Simulation summary

| formula | symmetry | theory | result |
|---|---|---|---|
| GaAl₃Sb₄ | P-43m, cubic | PET-OMat-S (machine-learned potential) | unit cell volume 241.6 Å³; number of formula units Z 1 |
| B20 cobalt monosilicide | P2₁3, cubic | PBE+D3 | unit-cell volume (Z = 4) 84.08 Å³ |
| Ta₆CoRh₅ | Immm, orthorhombic | DFT-r2SCAN | unit cell volume (Z = 2) 369.6 Å³ |
| sodium yttrium sulfide (NaYS₂) | R-3m, rhombohedral | DFT-r2SCAN | cell volume (hexagonal axes) 271.9 Å³; number of atoms in the cell 12; volume per atom 22.66 Å³ |
| Ga₂AlBSb₄ | P3m1, trigonal | r2SCAN+SOC | unit-cell volume 210.2 Å³; number of atoms in the cell 8 |
| HfTi₃Si₂ | P-3m1, trigonal | DFT-r2SCAN | unit cell volume 94.59 Å³; number of formula units Z 1 |
| ScIr₃Te₂ | P-3m1, trigonal | r2SCAN+D4 | conventional cell volume (Z = 2) 232.8 Å³; volume per atom 19.40 Å³ |
| V3Ru3Si2 | R3m | DFT-r2SCAN | cell volume (hexagonal axes) 307.2 Å³; number of formula units Z 3; volume per atom 12.80 Å³ |
| scandium(III) telluride (Sc₂Te₃) | P2₁/m, monoclinic | SCAN+rVV10 | unit cell volume 301.3 Å³; number of atoms in the cell 10 |
| cadmium telluride (CdTe) | - | DFT-PBEsol | unit cell volume 273.7 Å³; number of formula units Z 4 |
| titanium trisulfide (TiS₃) | P2₁/m, monoclinic | vdW-DF-cx | unit cell volume (8 atoms) 144.2 Å³ |
| copper(I) thiocyanate (CuSCN) | Pbca, orthorhombic | DFT-PBEsol | unit cell volume 503.4 Å³; number of formula units Z 8; volume per atom 15.73 Å³ |
| CoZnGeO₄ | Pnma, orthorhombic | PBE+U | unit cell volume 322.0 Å³; number of atoms in the cell 28 |
| Hf₃ZrNi₂Ga₆ | R3m, rhombohedral | DFT-PBEsol | cell volume V (hexagonal axes) 559.8 Å³; number of formula units Z 3 |
| CO2 | Pa-3 | DFT (LDA) | volume of the conventional unit cell (12 atoms) 144.8 Å³; volume per atom 12.07 Å³ |
| Cd4Pt2InAl | P-6m2 | DFT-PBEsol | volume of the conventional unit cell 152.1 Å³; number of atoms in the cell 8 |
| Sc3Mg2Pd3 | P63/mcm | DFT-r2SCAN | volume of the unit cell 300.2 Å³; number of formula units Z 2 |
| MgScAlTe₄ | I-4, tetragonal | PBE0 | conventional cell volume (14 atoms) 485.1 Å³ |
| Mn₂SiO₅ | Pnnm, orthorhombic | r2SCAN+U | unit cell volume (Z = 4) 389.4 Å³; volume per atom 12.17 Å³ |
| Zr₂NTe | P6₃/mmc, hexagonal | TM | unit cell volume (Z = 2) 139.0 Å³ |
| Y₃NiSi₃ | Imm2, orthorhombic | DFT-r2SCAN | cell volume 284.9 Å³; number of formula units Z 2; volume per atom 20.35 Å³ |
| PdCu₂In | P4/mmm, tetragonal | DFT (LDA) | unit-cell volume (4 atoms) 55.17 Å³ |
| Y₂ScInN₄ | P2/m, monoclinic | DFT-r2SCAN | volume of the conventional unit cell 106.9 Å³; number of atoms in the cell 8; volume per atom 13.36 Å³ |
| BiAlO₃ | P3m1, trigonal | SevenNet-0+D3(BJ) (machine-learned potential) | volume of the conventional unit cell 65.67 Å³; number of atoms in the cell 5 |